| Crystal | Symmetry | Theory | Result |
|---|---|---|---|
| MgNiZrO4 | Pnma, no. 62 | r²SCAN+U | unit-cell volume 284.8 Å³; number of atoms in the cell 28 |
| Cd2Zn4S5Te | P3, no. 143 | GGA-PBEsol | unit-cell volume (12 atoms) 266.2 Å³ |